First-principles data

Tb-Tl compound Tb<sub>2</sub>Tl (Pmmn, no. 59)
functional: r2SCAN meta-GGA
net spin magnetic moment with spin-orbit coupling, excluding 4f moments: 0.91 μB per formula unit